Crystal; System; Method; Remark; Vertical (Franck–Condon) -1 → -2 transition level above the VBM [eV]; Vertical CTL (-1 → -2) depth from the CBM [eV]; Vertical (Franck–Condon) -2 → -1 transition level above the VBM [eV]; Vertical CTL (-2 → -1) depth from the CBM [eV]; Vertical (Franck–Condon) -3 → -2 transition level above the VBM [eV]; Vertical CTL (-3 → -2) depth from the CBM [eV]
amorphous Ta2O5; Cr on Ta's site, mean over sites; HSE06 hybrid DFT; "this method missed its lab check; a learned potential made the glass"; 4.05; 0.84; 0.93; 3.96; 2.26; 2.63